Ga₂AlInSb₃As (Pm)
functional: PET-OMat-S (machine-learned potential)
conventional cell volume: 240.8 Å³
number of atoms in the cell: 8

ZnHg₃CdS₅ (R3m)
functional: PBEsol
unit cell volume (hexagonal axes): 718.4 Å³
number of formula units Z: 3
volume per atom: 23.95 Å³